a-Se₅₅Te₂₃Sb₁₇Ge₅
functional: r²SCAN+rVV10
density: 5.075 g/cm³
Young's modulus: 17.861 GPa
mean bond length: 2.595 Å